Computed values

Q: What does r²SCAN give for TiV4W3 (P4/mmm, tetragonal)?
A: The electrons per atom (filled shells, Ti 3d) is 2.9, the band centre from the Fermi level (filled shells, Ti 3d) is -1.48 eV, the electrons per atom (filled shells, V 3d) is 3.9, the band centre from the Fermi level (filled shells, V 3d) is -1.52 eV, the electrons per atom (filled shells, W 5d) is 5.1 and the band centre from the Fermi level (filled shells, W 5d) is -2.14 eV.

Task: estimate the r2SCAN+rVV10 result for C5H8N2O3 (P21).
Answer: electrons per atom (filled shells, C 2p) 2.4, band centre from the valence band top (filled shells, C 2p) -5.50 eV, electrons per atom (filled shells, H 1s) 0.6, band centre from the valence band top (filled shells, H 1s) -5.69 eV, electrons per atom (filled shells, O 2p) 4.7 and band centre from the valence band top (filled shells, O 2p) -3.01 eV

Q: What does r²SCAN give for Mn2Zn (I4/mmm, tetragonal)?
A: The electrons per atom (filled shells, Mn 3d) is 5.7, the band centre from the Fermi level (filled shells, Mn 3d) is -3.35 eV, the electrons per atom (filled shells, Zn 3d) is 9.9 and the band centre from the Fermi level (filled shells, Zn 3d) is -7.57 eV.

Q: What does r²SCAN give for YCuOS (P4/nmm, tetragonal)?
A: The electrons per atom (filled shells, Y 4d) is 1.3, the band centre from the valence band top (filled shells, Y 4d) is -4.26 eV, the electrons per atom (filled shells, Cu 3d) is 9.8, the band centre from the valence band top (filled shells, Cu 3d) is -2.10 eV, the electrons per atom (filled shells, O 2p) is 4.9 and the band centre from the valence band top (filled shells, O 2p) is -3.80 eV.

Task: estimate the r²SCAN result for SrZn2F7 (Cmmm, orthorhombic).
Answer: electrons per atom (filled shells, Zn 3d) 9.8, band centre from the Fermi level (filled shells, Zn 3d) -3.73 eV, electrons per atom (filled shells, F 2p) 5.7 and band centre from the Fermi level (filled shells, F 2p) -2.19 eV

Q: What does r²SCAN give for Sn2IF3 (C2221)?
A: The electrons per atom (filled shells, F 2p) is 5.6 and the band centre from the valence band top (filled shells, F 2p) is -5.22 eV.

Task: estimate the r²SCAN result for CaNi6Ga6 (Immm).
Answer: electrons per atom (filled shells, Ni 3d) 8.9, band centre from the Fermi level (filled shells, Ni 3d) -2.07 eV, electrons per atom (filled shells, Ga 4s) 1.2, band centre from the Fermi level (filled shells, Ga 4s) -6.66 eV, electrons per atom (filled shells, Ga 4p) 2.4 and band centre from the Fermi level (filled shells, Ga 4p) -3.83 eV

Q: What does r2SCAN+rVV10 give for SrCeAgSe3 (Cmcm, orthorhombic)?
A: The electrons per atom (filled shells, Ag 4d) is 9.8, the band centre from the valence band top (filled shells, Ag 4d) is -4.83 eV, the electrons per atom (filled shells, Ce 5d) is 1.9, the electrons per atom (filled shells, Ce 4f) is 1.3, the band centre from the valence band top (filled shells, Ce 4f) is -0.22 eV and the electrons per atom (filled shells, Se 4p) is 4.9.